DFT results

With spline MEAM (force field), we obtain for A15 W a volume of the unit cell of 127.0 Å³, a number of atoms in the cell of 8 and a volume per atom of 15.88 Å³. Calculations on SnCa4SiO8 (Cmmm, orthorhombic) with mBEEF yield a volume of the unit cell of 341.9 Å³, a number of formula units Z of 2 and a volume per atom of 12.21 Å³. With PBE, we obtain for IrNbGe (Pnma, orthorhombic) a volume of the unit cell of 190.3 Å³ and a number of atoms in the cell of 12. Calculations on NbTaNa2O6 (C2, monoclinic) with PBE yield a volume of the unit cell of 277.5 Å³ and a number of atoms in the cell of 20. Calculations on GeS2 (Ibam, orthorhombic) with r2SCAN+rVV10 yield a volume of the unit cell of 308.9 Å³ and a number of atoms in the cell of 12. With r2SCAN, we obtain for Pt2ZrO6 (P-31m, trigonal) a volume of the unit cell of 104.1 Å³ and a number of formula units Z of 1. Calculations on SrPb2Te3 (P-3m1) with LDA yield a volume of the unit cell of 201.9 Å³ and a number of atoms in the cell of 6. With r2SCAN, we obtain for FeAgS2 (Pna21, orthorhombic) a volume of the unit cell (Z = 4) of 333.6 Å³. With PBEsol, we obtain for HfLi4S4 (I-42m, tetragonal) a volume of the unit cell of 382.2 Å³ and a number of formula units Z of 2. With r2SCAN+U, we obtain for V4SnGa2O10F2 (Cm, monoclinic) a volume of the unit cell of 510.3 Å³ and a number of formula units Z of 2. Calculations on ZnSiO3 (C2/m) with SevenNet-l3i5 (machine-learned potential) yield a volume of the unit cell (20 atoms) of 196.5 Å³. Calculations on Rb2PbSe2O8 (R-3m, rhombohedral) with r2SCAN yield a volume of the unit cell (hexagonal axes) of 636.9 Å³ and a number of atoms in the cell of 39. Calculations on Ir2MnGa (P4/mmm, tetragonal) with MACE-MPA-0 (machine-learned potential) yield a volume of the unit cell (4 atoms) of 56.55 Å³ and a volume per atom of 14.14 Å³. With PBEsol, we obtain for Ba2CN2Cl2 (C2/m) a volume of the unit cell (14 atoms) of 336.0 Å³. Calculations on SnInLi2 (Pmmn, orthorhombic) with r2SCAN yield a volume of the unit cell (8 atoms) of 159.7 Å³. Calculations on HfN (P63/mmc, hexagonal) with RPBE yield a volume of the unit cell (4 atoms) of 47.54 Å³ and a volume per atom of 11.88 Å³.